Calculations on MnLa$_2$H$_6$ (space group #225) with r2SCAN yield a volume of the unit cell (36 atoms) of 398.5 Å³ and a volume per atom of 11.07 Å³.